First-principles data

According to r²SCAN+rVV10, BaCuBr3 (P21/c) has a mean Bader basin volume (Ba) of 26.8 Å³, a mean Bader basin volume (Cu) of 14.5 Å³ and a mean Bader basin volume (Br) of 35.2 Å³.
According to DFT (r2SCAN), Mn1 Nb6 Rh1 (I4/mmm) has a mean Bader basin volume (Nb) of 16.6 Å³, a mean Bader basin volume (Mn) of 14.9 Å³ and a mean Bader basin volume (Rh) of 20.7 Å³.
According to DFT (r2SCAN), La1 Ru1 (P6_3/mmc) has a mean Bader basin volume (La) of 24.2 Å³ and a mean Bader basin volume (Ru) of 26.8 Å³.
According to r²SCAN+rVV10, As1 Cr1 Se3 (Pnma) has a mean Bader basin volume (Cr) of 10.6 Å³, a mean Bader basin volume (As) of 20.7 Å³ and a mean Bader basin volume (Se) of 27.1 Å³.
According to DFT (r2SCAN), H8 La2 Ra1 (Immm) has a mean Bader basin volume (Ra) of 27.8 Å³, a mean Bader basin volume (La) of 21.0 Å³ and a mean Bader basin volume (H) of 9.9 Å³.
According to r²SCAN+rVV10, C19H15BrO3 (P-1) has a mean Bader basin volume (C) of 10.2 Å³, a mean Bader basin volume (H) of 6.3 Å³, a mean Bader basin volume (O) of 16.5 Å³ and a mean Bader basin volume (Br) of 34.3 Å³.
At the DFT (r2SCAN) level, In1 O1 Sc3 (Cmcm) shows a mean Bader basin volume (Sc) of 14.5 Å³, a mean Bader basin volume (In) of 37.7 Å³ and a mean Bader basin volume (O) of 12.5 Å³.
According to DFT (r2SCAN), Ag12 Al5 Sr2 (R-3m) has a mean Bader basin volume (Sr) of 19.4 Å³, a mean Bader basin volume (Ag) of 21.6 Å³ and a mean Bader basin volume (Al) of 13.4 Å³.
According to r²SCAN+U, Al2 Mn1 O24 P6 Sb2 (R-3) has a mean Bader basin volume (Mn) of 12.2 Å³, a mean Bader basin volume (Al) of 3.1 Å³, a mean Bader basin volume (Sb) of 8.4 Å³, a mean Bader basin volume (P) of 2.7 Å³ and a mean Bader basin volume (O) of 15.3 Å³.
At the DFT (r2SCAN) level, Ni1 Pt5 Sc6 (Cmmm) shows a mean Bader basin volume (Sc) of 10.2 Å³, a mean Bader basin volume (Ni) of 19.0 Å³ and a mean Bader basin volume (Pt) of 25.8 Å³.
At the DFT (r2SCAN) level, Al8 Ge1 Rh2 (C2/m) shows a mean Bader basin volume (Rh) of 32.8 Å³ and a mean Bader basin volume (Ge) of 25.0 Å³.
At the DFT (r2SCAN) level, monoclinic ZrF4 shows a mean Bader basin volume (Zr) of 9.3 Å³ and a mean Bader basin volume (F) of 12.7 Å³.
At the r²SCAN+rVV10 level, As1 Fr1 Mn1 (P4/nmm) shows a mean Bader basin volume (Fr) of 41.5 Å³, a mean Bader basin volume (Mn) of 14.8 Å³ and a mean Bader basin volume (As) of 33.0 Å³.
According to r²SCAN+U+rVV10, Cl2 F2 Ni1 Tl2 (C2/m) has a mean Bader basin volume (Tl) of 28.3 Å³, a mean Bader basin volume (Ni) of 9.7 Å³, a mean Bader basin volume (Cl) of 26.9 Å³ and a mean Bader basin volume (F) of 12.9 Å³.
According to r²SCAN+rVV10, C12H8N4S (C2/c) has a mean Bader basin volume (C) of 9.8 Å³, a mean Bader basin volume (H) of 5.8 Å³, a mean Bader basin volume (N) of 15.3 Å³ and a mean Bader basin volume (S) of 22.5 Å³.
At the DFT (r2SCAN) level, Ag2 Au2 Pt1 (P-1) shows a mean Bader basin volume (Pt) of 18.1 Å³, a mean Bader basin volume (Ag) of 15.3 Å³ and a mean Bader basin volume (Au) of 18.0 Å³.
According to DFT (r2SCAN), Cu1 Mg1 Sc1 Se3 (P2_1/m) has a mean Bader basin volume (Cu) of 13.0 Å³, a mean Bader basin volume (Mg) of 6.6 Å³, a mean Bader basin volume (Sc) of 10.7 Å³ and a mean Bader basin volume (Se) of 30.7 Å³.
According to DFT (r2SCAN), In2 O8 Rh3 (C2/m) has a mean Bader basin volume (In) of 13.3 Å³, a mean Bader basin volume (Rh) of 11.2 Å³ and a mean Bader basin volume (O) of 11.8 Å³.
At the DFT (r2SCAN) level, Ca3 In1 O1 (P6_3/mmc) shows a mean Bader basin volume (Ca) of 15.4 Å³, a mean Bader basin volume (In) of 58.1 Å³ and a mean Bader basin volume (O) of 15.3 Å³.
At the DFT (r2SCAN) level, Sr2Au3GaAl4 (P-4m2) shows a mean Bader basin volume (Sr) of 18.7 Å³, a mean Bader basin volume (Au) of 35.3 Å³, a mean Bader basin volume (Ga) of 24.6 Å³ and a mean Bader basin volume (Al) of 10.9 Å³.
According to DFT (r2SCAN), Ba3Ga2 (C2/c) has a mean Bader basin volume (Ba) of 33.7 Å³ and a mean Bader basin volume (Ga) of 41.8 Å³.
According to DFT (r2SCAN), Mo2 V1 W1 (P4/mmm) has a mean Bader basin volume (V) of 10.8 Å³, a mean Bader basin volume (W) of 16.5 Å³ and a mean Bader basin volume (Mo) of 16.5 Å³.
At the DFT (r2SCAN) level, Cr7 Mo6 (R-3m) shows a mean Bader basin volume (Mo) of 15.7 Å³ and a mean Bader basin volume (Cr) of 11.5 Å³.
At the DFT (r2SCAN) level, K2Zn(H2P2O7)2·2H2O (P-1) shows a mean Bader basin volume (K) of 20.7 Å³, a mean Bader basin volume (Zn) of 8.7 Å³, a mean Bader basin volume (H) of 1.5 Å³, a mean Bader basin volume (P) of 2.9 Å³ and a mean Bader basin volume (O) of 17.1 Å³.